DFT results

When CaAu2BiSb (P21/m) is calculated with r²SCAN+rVV10, the states at the Fermi level per eV per atom of its element (Ca 3d) is 0.091, the states at the Fermi level per eV per atom of its element (Au 5d) is 0.043, the states at the Fermi level per eV per atom of its element (Bi 6s) is 0.034, the states at the Fermi level per eV per atom of its element (Bi 6p) is 0.32, the states at the Fermi level per eV per atom of its element (Sb 5s) is 0.012 and the states at the Fermi level per eV per atom of its element (Sb 5p) is 0.18.
We ran r2SCAN on Ba2LaNbO6 (R-3) (-0.8% equibiaxial strain in (0001)) (remark: without LO-TO splitting) and found that its highest zone-center phonon frequency is 775 cm-1.
When Ga3AlP2Sb2 (Cmm2) is calculated with rVV10+SOC, the lowest optical phonon at the zone centre (negative if imaginary) is 62.95 cm⁻¹.
We ran r2SCAN on CaTa2N4 (Cmcm) and found that its volume is 11.9 Å³/atom.
We ran r2SCAN on ReO3-type ScF3 and found that its nearest neighbours (Sc–F) is 2.02 Å.
When Li replacing Sr in SrCu2GeSe4 (Ama2) is calculated with HSE06, the transition level above valence band (0/-1) is 0.09 eV and the transition level below conduction band (0/-1) is 1.61 eV.
We ran r2SCAN on Rb2SiP4O13 (P-1) and found that its distance to the next valence band is 0.00 eV.
When HfPS (P4/nmm) is calculated with MACE-MPA-0 (machine-learned potential) (remark: without LO-TO splitting), the highest zone-center phonon frequency is 237 cm-1.
We ran HSE06 on Sc4S (R-3m) and found that its lowest optical phonon at the zone centre (negative if imaginary) is 85.35 cm⁻¹.
When P vacancy in K5AuP2 (P63/mmc) is calculated with HSE06, the transition level above valence band (+1/0) is 1.14 eV and the transition level below conduction band (+1/0) is 0.09 eV.
When C18H8S6 (P21/c) is calculated with r²SCAN+rVV10, the mean Bader charge (C) is -0.12 e, the mean Bader charge (H) is 0.08 e and the mean Bader charge (S) is 0.25 e.
We ran r²SCAN+rVV10 on Ce2SiBr2 (R-3m) and found that its mean Bader basin volume (Ce) is 22.8 Å³, its mean Bader basin volume (Si) is 35.2 Å³ and its mean Bader basin volume (Br) is 39.6 Å³.
We ran r2SCAN on Cu2Sb (P4/nmm) and found that its interband ε2 (0.5 eV) is 42, its interband ε2 (0.75 eV) is 32, its interband ε2 (1 eV) is 19, its interband ε2 (1.25 eV) is 16, its interband ε2 (1.5 eV) is 19 and its interband ε2 (2 eV) is 12.
When Sc2Au4ZnGa (P4/mmm) is calculated with PBEsol, the density of states within about 0.2 eV of the Fermi level is 0.471 states/eV per atom.
We ran HSE06 on Ti replacing Al in Al2Se3 (Cc) (4a (0, 0.07, 0)) and found that its transition level above valence band (+1/0) is 0.44 eV, its transition level below conduction band (+1/0) is 2.45 eV, its transition level above valence band (0/-1) is 2.06 eV and its transition level below conduction band (0/-1) is 0.83 eV.
We ran HSE06 on Na2MgMnF6 (P21/c) and found that its theoretical band gap is 5.31 eV.